Simulation summary

Ba₈Al [I4/mmm] by r2SCAN -> conventional cell volume 1051 Å³, number of atoms in the cell 18, volume per atom 58.37 Å³
NbIO₆ [P312] by r2SCAN+rVV10 -> conventional cell volume 116.9 Å³, number of atoms in the cell 8, volume per atom 14.61 Å³
L12 Fe₃Ga [Pm3̄m] by PET-OMat-S (machine-learned potential) -> conventional cell volume (Z = 1) 48.82 Å³, volume per atom 12.21 Å³
Li₃LaPSb [P3m1] by SevenNet-0 (machine-learned potential) -> conventional cell volume (6 atoms) 123.9 Å³, volume per atom 20.65 Å³
C₈H₁₁CdN₉O₁₀ [P1̄] by r2SCAN+rVV10 -> conventional cell volume 704.3 Å³, number of atoms in the cell 78
Bi₂Sb₂S₂Te₃Se [Cm] by LDA -> conventional cell volume 568.4 Å³, number of formula units Z 2
Al3InPAs3 [Cm] by HSE06 -> conventional cell volume 299.5 Å³, number of formula units Z 2
Ni3Tl2S2 [R-3m] by r2SCAN -> conventional cell volume (hexagonal axes) 361.8 Å³, number of formula units Z 3
La₂ScAlO₆ [P4/mmm] by SevenNet-l3i5+D3(BJ) (machine-learned potential) -> conventional cell volume (10 atoms) 120.6 Å³
InGaTiO₅ [Pnma] by r2SCAN -> conventional cell volume 350.1 Å³, number of atoms in the cell 32
C₁₄H₈Se₂ [P2₁/c] by HSE06+D3 -> conventional cell volume (Z = 2) 572.1 Å³
Mg4Sn3SiN8 [P3m1] by PBEsol -> conventional cell volume 210.2 Å³, number of formula units Z 1
NiVSbO₆ [Cc] by SevenNet-l3i5 (machine-learned potential) (remark: not the ground state) -> conventional cell volume 530.4 Å³, number of formula units Z 4
In₃Ga₅N₈ [Pm] by PBEsol -> conventional cell volume (16 atoms) 204.6 Å³
ZrAlSe [P4/nmm] by optPBE-vdW -> conventional cell volume 121.4 Å³, number of formula units Z 2, volume per atom 20.24 Å³
Zr₆Ta₃IrRh₂ [Cmmm] by PET-MAD-S 1.6 (machine-learned potential) -> conventional cell volume 455.9 Å³, number of atoms in the cell 24
Li₅Co₃O₈ [P1] by r2SCAN+U -> conventional cell volume 126.9 Å³, number of atoms in the cell 16
Mg₂FeIr₅B₂ [P4/mbm] by PBE -> conventional cell volume 261.0 Å³, number of formula units Z 2, volume per atom 13.05 Å³
Mg2CdZnS4 [P3m1] by HSE06 -> conventional cell volume 181.2 Å³, number of formula units Z 1
ZnHSe [C2/m] by r2SCAN+rVV10 -> conventional cell volume 244.1 Å³, number of atoms in the cell 12
YAl7N8 [P3m1] by PBEsol -> conventional cell volume 179.9 Å³, number of atoms in the cell 16
Ni₅SnAs [P4/mmm] by r2SCAN -> conventional cell volume 89.53 Å³, number of formula units Z 1, volume per atom 12.79 Å³
CuPbAsO4 [P-1] by r2SCAN+rVV10 -> conventional cell volume (14 atoms) 205.7 Å³
Pb4GeTe5 [I4] by PBEsol -> conventional cell volume 642.1 Å³, number of formula units Z 2